Calculated properties

[r2SCAN+rVV10 with HSE06 band edges] Zn2TeSe (space group R3m), N on Se's site, in the growth that favours it most: ΔHf (EF = E_VBM + Eg/2) = 1.61 eV